First-principles data

crystal, symmetry, method, result
Zn5Co3Ru2, P-6m2, SevenNet-0 (machine-learned potential), volume of the unit cell (10 atoms) 133.8 Å³
Nb4BPS2, P-3m1, SevenNet-l3i5 (machine-learned potential), cell volume V 122.3 Å³; number of formula units Z 1
Ti5C2N3, Immm, BEEF-vdW, volume of the unit cell 197.1 Å³; number of formula units Z 2
ordered FeSn0.5Si0.5, Immm, LDA, unit cell volume (8 atoms) 97.53 Å³; volume per atom 12.19 Å³